Calculated properties

formula & symmetry & case & method & remark & result \\
\hline
rhombohedral AlSiTe & R$\bar{3}$m, No. 166 & electrons as charge carriers & HSE06 + spin-orbit coupling & - & (S²σ/τ)_max at room temperature 21 ×10¹⁰ W/(m K² s); (S²σ/τ)_max at T = 600 K 59 ×10¹⁰ W/(m K² s); (S²σ/τ)_max at T = 900 K 100 ×10¹⁰ W/(m K² s) \\
orthorhombic La$_2$PdIn$_3$ & Pmm2, No. 25 & - & DFT-r2SCAN & - & electron occupation of the 5s subshell per indium atom 1.1; barycentre of the filled part of the In 5s band referenced to the Fermi energy -5.75 eV; electron occupation of the 5p subshell per indium atom 2.1; barycentre of the filled part of the In 5p band referenced to the Fermi energy -2.06 eV \\
tetragonal Ir$_2$GaAl & P4/mmm, No. 123 & - & DFT-r2SCAN & - & incompressibility 250 GPa \\
Ti2Nb2Mo3 & C2/m & - & DFT-r2SCAN & - & hyperbolic spectral bandwidth Δ(ħω) 0.00 eV; interband ε$_2$ averaged over 800–2500 nm 60 \\
Ca$_{0.5}$Pb$_{0.5}$HfO$_3$/SrTiO$_3$ interface (substrate: GdScO$_3$(001)) & - & - & a dielectric-dependent hybrid + spin-orbit coupling & - & valence-band offset (Ca$_{0.5}$Pb$_{0.5}$HfO$_3$ minus SrTiO$_3$) 0.806 eV; calculated band gap of Ca$_{0.5}$Pb$_{0.5}$HfO$_3$ 4.280 eV; calculated band gap of SrTiO$_3$ 3.403 eV \\
cubic ZrRu$_2$Sn & Fm$\bar{3}$m, No. 225 & - & RPA@r2SCAN & - & enthalpy of formation -0.69 eV atom⁻¹ \\
Na on GaAs(001) & - & - & DFT-r2SCAN & - & interfacial energy -0.54 J m-2 \\
tetragonal Cs$_4$PaSe$_4$ & I$\bar{4}$2m, No. 121 & - & r2SCAN+rVV10 & - & magnetic polarization J 0.029 T \\
Ba2CdBr6 & P21/c & - & r2SCAN+rVV10 & - & per-axis rms displacement of Ba atoms from equilibrium at 0 K 0.045 Å; per-axis rms displacement of Cd atoms from equilibrium at 0 K 0.047 Å; per-axis rms displacement of Br atoms from equilibrium at 0 K 0.052 Å \\
monoclinic LiRuF$_5$ & C2/c, No. 15 & - & DFT-r2SCAN & - & separation of the two highest valence bands in the VBM spin channel 0.67 eV \\
high-temperature BaSiO$_3$ & - & absolute temperature 300 K & DFT-r2SCAN & - & frequency at which the normalised accumulated lattice thermal conductivity reaches 90% 633 cm⁻¹ \\
Sn4SbTe3 & R-3m & - & optB86b-vdW & - & enthalpy of formation -0.21 eV atom⁻¹ \\
rhombohedral CdIn$_4$P$_4$Se & R3m, No. 160 & fixed CdGa$_4$P$_4$Se cell & DFT-PBEsol & - & softest optical mode frequency at q = 0 (negative if unstable) -29.76 cm⁻¹ \\
CaGeO$_3$ wollastonite & P$\bar{1}$, No. 2 & Ca$_{i}$ & DFT-HSE06 & further charges may be stable & transition level ε(2+/0) measured from the VBM 3.87 eV; transition level ε(2+/0) measured down from the CBM 1.62 eV \\
monoclinic Ca$_2$Bi$_2$O$_2$S$_3$ & C2/m, No. 12 & - & DFT-r2SCAN & - & rms displacement u$_{rms}$ of Ca along [100] at T = 298 K 0.103 Å; root mean square displacement (RMSD) of Ca along the crystallographic b axis at 298 K 0.092 Å; rms displacement of Ca along c at 298 K 0.109 Å; rms displacement u$_{rms}$ of Bi along [100] at T = 298 K 0.100 Å; root mean square displacement (RMSD) of Bi along the crystallographic b axis at 298 K 0.085 Å; rms displacement of Bi along c at 298 K 0.092 Å \\
orthorhombic AgAu$_6$Al$_2$ & Amm2, No. 38 & - & DFT-r2SCAN & - & ε″ (interband, 0.5 eV) 89; ε″ (interband, 0.75 eV) 76; ε″ (interband, 1 eV) 42; ε″ (interband, 1.25 eV) 35; ε″ (interband, 1.5 eV) 31; ε″ (interband, 2 eV) 16 \\